r2SCAN predicts that CsScIr5Si2 [P4/mmm] has a density ρ of 11.04 g/cm³, a ΔE vs. competing phases of 192 meV/atom, a cohesive energy of 6.03 eV per atom and a Fermi-level density of states of 0.35 per eV per atom.
r2SCAN predicts that TlIF6 [R-3m] has a F 2p PDOS per atom integrated over occupied states of 5.5 and a DOS-weighted average of E − E_VBM over occupied F 2p states of -3.81 eV.
r2SCAN+rVV10 predicts that amorphous Si0.5La0.39Zr0.11O1.8 (remark: a learned potential made the glass) has a minimum thermal conductivity κ_min at 300 K from the Cahill model of 0.85 W m⁻¹ K⁻¹, a high-temperature limit of the Cahill-Pohl minimum thermal conductivity of 0.93 W m⁻¹ K⁻¹, a longitudinal wave velocity of 4.78 km/s and a shear sound velocity of 2.54 km/s.
r2SCAN predicts that Co3Al3Si4 [Im-3m] has a vibrational contribution to the free energy at 50 K of 50 meV/atom, a vibrational contribution to the free energy at 100 K of 49 meV/atom, a vibrational contribution to the free energy at 200 K of 40 meV/atom, a vibrational contribution to the free energy at 298 K of 21 meV/atom, a vibrational contribution to the free energy at 600 K of -75 meV/atom and a vibrational contribution to the free energy at 1000 K of -260 meV/atom.
r2SCAN predicts that Sc2ZrRh [P4/mmm] has an ε′(633 nm) of -0.88 and an absorptive part ε_2 of the complex permittivity for 633 nm light of 19.
r2SCAN+rVV10 predicts that Al2SbP [I-42d] has an average Al vibrational frequency ω_av of 293 cm^-1, an average Sb vibrational frequency ω_av of 126 cm^-1 and an average P vibrational frequency ω_av of 292 cm^-1.
r2SCAN gives the (001) surface of Ni4Au2Si7 [C2/m] (14.9 Å film) a specific surface energy of 1.95 J/m2.
r2SCAN predicts that Zn2GeSe4 [I-42m] (at 600 K) has a Λ_median of heat-carrying phonons of 39 nm, a median v_g of heat-carrying phonons of 2.1 km/s and a median lifetime of the phonons responsible for heat conduction of 18 ps.